NiAg (P4/mmm)
functional: DFT-PBE
magnetic moment: 0.30 μB per formula unit

CsHf<sub>6</sub>Si<sub>6</sub>Sb<sub>4</sub>Te<sub>2</sub> (Cmcm)
functional: r²SCAN+rVV10
magnetic moment: 0.00 μB per formula unit

LiPuSnCl<sub>6</sub> (P-31c)
functional: r²SCAN+rVV10
magnetic moment: 5.00 μB per formula unit

TaS<sub>2</sub> (P-6c2)
functional: optB88-vdW
magnetic moment: 0.00 μB per formula unit

NiTi<sub>2</sub>S<sub>4</sub> (Cm)
functional: r²SCAN+rVV10
magnetic moment: 0.00 μB per formula unit

Sr<sub>16</sub>Ag<sub>2</sub>Zr<sub>3</sub>Ti<sub>11</sub>O<sub>48</sub> (P1)
functional: r²SCANh
magnetic moment: 0.00 μB per formula unit

YHfSnN3 (P4/nmm)
functional: r²SCAN+rVV10
magnetic moment: 0.00 μB per formula unit

Mn<sub>3</sub>O<sub>2</sub>(PO<sub>4</sub>)<sub>2</sub> (P-1)
functional: DFT-r2SCAN
remark: the magnetic order is undecided
magnetic moment: 3.0 μB per formula unit

Cu<sub>2</sub>AlBS<sub>4</sub> (Pmn2<sub>1</sub>)
functional: r²SCAN+rVV10
magnetic moment: 0.00 μB per formula unit

Ti3C (P42/mnm)
functional: DFT-r2SCAN
remark: the magnetic order is undecided
magnetic moment: 0.63 μB per formula unit

Tl2O3 (P21)
functional: DFT-r2SCAN
magnetic moment: 0.00 μB per formula unit

Ga2TeSe2 (I41md)
functional: DFT-r2SCAN
magnetic moment: 0.00 μB per formula unit

PuCoSb<sub>2</sub> (P4/nmm)
functional: DFT-r2SCAN
magnetic moment: 0.00 μB per formula unit

CoPt3 (Pm-3m)
functional: DFT-PBE
magnetic moment: 0.00 μB per formula unit

InTe2 (I4/mcm)
functional: r²SCAN+rVV10
magnetic moment: 0.00 μB per formula unit

LiCuO<sub>2</sub> (P-4m2)
functional: r²SCAN+U+rVV10
magnetic moment: 0.00 μB per formula unit

MnNiIrPt (Pmmm)
functional: r²SCAN+rVV10
remark: another spin order may be lower
magnetic moment: 4.47 μB per formula unit

RbMnCrSe<sub>2</sub> (I-4m2)
functional: DFT-HSE06
magnetic moment: 0.00 μB per formula unit

TlCrF6 (R-3)
functional: HISS
remark: another spin order may be lower
magnetic moment: 3.00 μB per formula unit

Pb<sub>2</sub>Bi<sub>2</sub>Se<sub>5</sub> (P-3m1)
functional: vdW-DF-cx
magnetic moment: 0.00 μB per formula unit

Hf<sub>3</sub>WN<sub>6</sub> (Ia-3)
functional: r²SCANh
magnetic moment: 0.00 μB per formula unit

Cu<sub>3</sub>Ga<sub>4</sub>Ge (I4/mcm)
functional: DFT-r2SCAN
magnetic moment: 0.00 μB per formula unit

NbSeS (Pnma)
functional: r²SCAN+D4
remark: the magnetic order is undecided
magnetic moment: 0.84 μB per formula unit

Ti<sub>5</sub>CN<sub>4</sub> (P-6m2)
functional: rev-vdW-DF2
remark: another spin order may be lower
magnetic moment: 1.23 μB per formula unit